DFT results

## Gd(SeO4)Cl (C2/m)
r2SCAN meta-GGA results
valence band edge splitting ΔEv between spin channels: 0.05 eV
energy separation between the spin-up and spin-down conduction band minima: 0.14 eV

## BaRhGe (P21/c)
r2SCAN meta-GGA results
product of resistivity and electron mean free path along the least favourable axis: 108 ×10⁻¹⁶ Ω m²

## IrPt2 (Cmcm)
r2SCAN+rVV10 results
interfacial adhesion work with MgO(001) computed using r2SCAN+rVV10: 1.12 J m⁻²
γ_int with MgO(001) (r2SCAN+rVV10): 2.96 J m⁻²
wetting ratio Wad/2γ with MgO(001) (r²SCAN+rVV10): 0.20

## monoclinic double perovskite CaMoO6Sr2, Li incorporated on the Sr sublattice, at the allowed chemical potentials that minimize its formation energy
r2SCAN with HSE06 band edges results
E_f(q = +1, EF = E_VBM): 1.25 eV
E_f(q = 0, EF = E_VBM): 2.09 eV
E_f(q = -1, EF = E_VBM): 3.38 eV